BiGaFe3 (R-3m) | PET-OMat-S (machine-learned potential) | cell volume (hexagonal axes): 467.5 Å³ | number of formula units Z: 6
BeK2Se2 (Ibam) | DFT-r2SCAN | cell volume V: 534.4 Å³ | number of atoms in the cell: 20 | volume per atom: 26.72 Å³
Au3Mg5Sr2 (Cmc2_1) | DFT-r2SCAN | unit cell volume (40 atoms): 964.0 Å³ | volume per atom: 24.10 Å³
Cr3Si-type PtMo3 | DFT-PBEsol | unit cell volume (Z = 2): 121.8 Å³ | volume per atom: 15.23 Å³
BiY2Sb3O8Br2 (I4mm) | DFT-PBEsol | conventional cell volume: 516.5 Å³ | number of formula units Z: 2
3R-MoSe2 (R3m) | rev-vdW-DF2 | unit cell volume (hexagonal axes): 184.9 Å³ | number of formula units Z: 3 | volume per atom: 20.55 Å³
Ag2BaGe2 (I4/mmm) | optB86b-vdW | unit-cell volume: 229.0 Å³ | number of atoms in the cell: 10
Sn2ScAgTe4 (P2/m) | r2SCAN+rVV10 | unit-cell volume (8 atoms): 231.3 Å³
Hg3(AsO4)Cl (P213) | DFT-r2SCAN | volume of the conventional unit cell (Z = 4): 606.2 Å³
PbAu2P2 (Cmcm) | r2SCAN+rVV10 | cell volume V: 416.6 Å³ | number of formula units Z: 4
Ag2AuNTe4 (P-421m) | PET-MAD-S 1.6 (machine-learned potential) (remark: doubtful: it relaxed to a cell whose proportions differ from the given one's by over 8%) | conventional cell volume: 433.0 Å³ | number of formula units Z: 2
Pb7Se5Te2 (R-3m) | r2SCAN0+SOC | cell volume V (hexagonal axes, Z = 3): 1278 Å³
Cs2Se (Fm-3m) | rSCAN | conventional cell volume: 603.1 Å³ | number of formula units Z: 4 | volume per atom: 50.25 Å³
VRb2Br5 (I4mm) | DFT-PBEsol | volume of the unit cell (Z = 2): 558.9 Å³ | volume per atom: 34.93 Å³
GeBiSbSe4 (I-4m2) | PET-OMAD-S (machine-learned potential) | unit cell volume: 362.5 Å³ | number of formula units Z: 2 | volume per atom: 25.89 Å³
TiBaP2 (Cmcm) | DFT-PBEsol | cell volume: 369.6 Å³ | number of atoms in the cell: 16
Ga2AlSb3 (P3m1) | PET-OMAD-S+D3(BJ) (machine-learned potential) | unit cell volume: 166.4 Å³ | number of formula units Z: 1
Hg6SiAs2S2F6 (R3m) | r2SCAN+rVV10 | unit cell volume (hexagonal axes): 1002 Å³ | number of formula units Z: 3 | volume per atom: 19.65 Å³
HgPb2H6 (I4/mmm) | DFT (LDA) | unit cell volume (Z = 2): 212.6 Å³
Ac8As8O25 (P1) | DFT (LDA) | unit-cell volume (Z = 1): 628.5 Å³
Au2B (P6_3/mmc) | DFT-HSE06 | unit-cell volume: 86.02 Å³ | number of formula units Z: 2
Rh2PtIr (P2/m) | MACE-MPA-0 (machine-learned potential) | unit cell volume: 58.02 Å³ | number of formula units Z: 1
VNCl4 (P-1) | r2SCAN+U+rVV10 | cell volume (12 atoms): 268.6 Å³
ZrNi3O5 (P2_1/c) | r2SCAN+U | volume of the unit cell: 727.2 Å³ | number of formula units Z: 8
Ca3MoO5 (Pnma) | DFT-r2SCAN | cell volume: 488.2 Å³ | number of formula units Z: 4 | volume per atom: 13.56 Å³
Ga4AgRu2 (I4/mmm) | DFT-r2SCAN | unit-cell volume: 218.8 Å³ | number of formula units Z: 2
CdCu2GeTe2Se2 (C2) | BLYP+D3(BJ) | unit cell volume (Z = 2): 419.0 Å³ | volume per atom: 26.19 Å³
ReO3 (R-3m) | DFT-PBEsol | cell volume V (hexagonal axes, Z = 3): 156.6 Å³
GaO (I4/mmm) | optB88-vdW | unit cell volume (8 atoms): 115.2 Å³
Cs4Ge4Ta2O15 (R-3m) | DFT-r2SCAN | volume of the conventional unit cell (hexagonal axes, 75 atoms): 1368 Å³
Cs4K2SbP (P-6m2) | r2SCAN0 | unit cell volume: 369.5 Å³ | number of formula units Z: 1
Ti6NbMoCo16 (I-42m) | DFT-PBEsol | unit cell volume (48 atoms): 568.3 Å³